Task: estimate the HSE06 hybrid DFT result for CdHgS3SeZn2 (Pm).
Answer: volume of the unit cell 187.8 Å³ and number of atoms in the cell 8

Q: What does DFT (PBE) give for AlGaIn4N6 (Cm)?
A: The unit cell volume (24 atoms) is 342.6 Å³.

Task: estimate the MACE-MPA-0 (machine-learned potential) result for Au3InO6Tl2 (C2/m).
Answer: cell volume (24 atoms) 397.1 Å³

Q: What does PBE+U give for Cr2O7Rb2Sc2 (P-3m1)?
A: The unit cell volume (Z = 1) is 276.0 Å³.

Task: estimate the BEEF-vdW result for MnCu3In4 (I4/mmm).
Answer: unit-cell volume (16 atoms) 290.6 Å³

Task: estimate the r2SCAN meta-GGA result for CsO6UV (P2_1/c).
Answer: volume of the unit cell 635.0 Å³ and number of atoms in the cell 36

Task: estimate the SevenNet-0 (machine-learned potential) result for Sc6Zn2CO (Fm-3m).
Answer: unit cell volume 689.2 Å³ and number of formula units Z 4

Task: estimate the DFT (PBEsol) result for Al2Ga3N2P3 (R3m).
Answer: cell volume V (hexagonal axes) 490.2 Å³, number of formula units Z 3 and volume per atom 16.34 Å³

Task: estimate the r2SCAN meta-GGA result for InMgN2V4 (P-6m2).
Answer: unit-cell volume 103.3 Å³, number of formula units Z 1 and volume per atom 12.91 Å³

Q: What does HSE06 hybrid DFT give for MnCoPtNi (Pmmm)?
A: The unit cell volume (4 atoms) is 54.68 Å³.

Q: What does DFT (PBEsol) give for AgIn (R-3m)?
A: The conventional cell volume (hexagonal axes, Z = 3) is 120.1 Å³.

Q: What does r2SCAN meta-GGA give for HfPd2Zr3 (P4mm)?
A: The volume of the conventional unit cell is 119.0 Å³ and the number of formula units Z is 1.

Task: estimate the PET-OMAD-S (machine-learned potential) result for NaCl-type AsSc.
Answer: cell volume 158.5 Å³ and number of formula units Z 4

Task: estimate the PET-OMat-S (machine-learned potential) result for BiCrPt6 (P4/mmm).
Answer: unit cell volume (8 atoms) 132.8 Å³

Q: What does DFT (PBEsol) give for Ag2GaLi (Fm-3m)?
A: The cell volume V is 244.7 Å³, the number of atoms in the cell is 16 and the volume per atom is 15.29 Å³.

Task: estimate the rev-vdW-DF2 result for Mg3In2As4 (P-43m).
Answer: cell volume 245.2 Å³, number of atoms in the cell 9 and volume per atom 27.25 Å³